Computed values

crystal	space group	method	result
Ba2Ag2S2Se	C2/m	MACE-MPA-0+D3(BJ) (machine-learned potential)	unit cell volume (14 atoms) 393.9 Å³
GeCl₃	R3̄	HSE06+D3	unit cell volume (hexagonal axes) 793.0 Å³; number of formula units Z 6; volume per atom 33.04 Å³